cubic MnSc₂O₄ in Fd3̄m | DFT-PBE | unit cell volume (56 atoms): 698.3 Å³
orthorhombic MoFe₂B₄ in Immm | DFT-PBEsol | volume of the unit cell (Z = 2): 113.9 Å³